Calculated properties

r2SCAN+rVV10 gives TlUOBr4 (C2/m) a cell volume V (14 atoms) of 416.9 Å³.
PET-OMAD-S (machine-learned potential) predicts that TaGe2 (Fddd) has a unit cell volume of 379.5 Å³, a number of atoms in the cell of 24 and a volume per atom of 15.81 Å³.